With r²SCAN+rVV10, we obtain for monoclinic Ba2SiSe3S (space group #11) an energy above hull of 27 meV/atom, a cohesive energy of 4.67 eV/atom and a density of 4.63 g/cm³.
With r²SCAN+rVV10, we obtain for triclinic NbSbF10 (space group #2) an energy above hull of 0.0 meV/atom, a cohesive energy of 4.44 eV/atom, a density of 3.95 g/cm³ and a formation energy with spin-orbit coupling of -2.902 eV/atom.
With r²SCAN+rVV10, we obtain for rhombohedral CaSeO3·6H2O (space group #146) an energy above hull of 5 meV/atom, a cohesive energy of 3.83 eV/atom and a density of 2.09 g/cm³.
Calculations on monoclinic KVBrCl6 (space group #5) with r²SCAN+rVV10 yield an energy above hull of 56 meV/atom, a cohesive energy of 3.03 eV/atom and a density of 2.45 g/cm³.
Calculations on monoclinic Rb2BaPbBr6 (space group #14) with r²SCAN+rVV10 yield an energy above hull of 48 meV/atom, a cohesive energy of 3.43 eV/atom, a density of 4.25 g/cm³ and a formation energy with spin-orbit coupling of -1.816 eV/atom.
Calculations on monoclinic NaPbCuS2 (space group #13) with r2SCAN meta-GGA yield an energy above hull of 64 meV/atom, a cohesive energy of 3.43 eV/atom, a density of 4.93 g/cm³ and a formation energy with spin-orbit coupling of -0.640 eV/atom.
With r²SCAN+rVV10, we obtain for K3CeBi2Se6 (space group C2/m) an energy above hull of 0.0 meV/atom, a cohesive energy of 3.66 eV/atom, a density of 5.24 g/cm³ and a formation energy with spin-orbit coupling of -1.243 eV/atom.
Calculations on Fr2RbYbF6 (space group Fm-3m) with r2SCAN meta-GGA yield an energy above hull of 0.0 meV/atom, a density of 6.06 g/cm³ and a formation energy with spin-orbit coupling of -3.440 eV/atom.
With r2SCAN meta-GGA, we obtain for cubic Li4Ge (space group #198) an energy above hull of 3 meV/atom, a cohesive energy of 2.37 eV/atom and a density of 2.06 g/cm³.
Calculations on triclinic MgSb2H4F16 (space group #2) with r²SCAN+rVV10 yield an energy above hull of 0.0 meV/atom, a cohesive energy of 3.75 eV/atom, a density of 3.64 g/cm³ and a formation energy with spin-orbit coupling of -2.404 eV/atom.
Calculations on trigonal In2AlF9 (space group #150) with r2SCAN meta-GGA yield an energy above hull of 27 meV/atom, a cohesive energy of 4.49 eV/atom and a density of 3.85 g/cm³.
With r²SCAN+U+rVV10, we obtain for triclinic CsTiSn2Cl8 (space group #2) an energy above hull of 74 meV/atom, a density of 3.32 g/cm³ and a formation energy with spin-orbit coupling of -1.550 eV/atom.
With r²SCAN+rVV10, we obtain for C13H17NO3SSe2 (space group P-1) an energy above hull of 180 meV/atom, a cohesive energy of 4.57 eV/atom and a density of 1.96 g/cm³.
Calculations on monoclinic Na3Ca2WO6 (space group #12) with r²SCAN+U yield an energy above hull of 30 meV/atom and a density of 4.68 g/cm³.
With r²SCAN+U, we obtain for trigonal TlSrNpBr6 (space group #163) an energy above hull of 46 meV/atom and a density of 4.63 g/cm³.
Calculations on rhombohedral TlAsF6 (space group #148) with r2SCAN meta-GGA yield an energy above hull of 0.0 meV/atom, a cohesive energy of 3.61 eV/atom, a density of 5.39 g/cm³ and a formation energy with spin-orbit coupling of -2.309 eV/atom.